Simulation summary

Formula, Functional, Remark, Total thermal conductivity (600 K) [W/(m K)]
amorphous nickel-molybdenum (55 at.% Ni and 45 at.% Mo), r2SCAN, a learned potential made the glass; this method failed its lab check, 13.5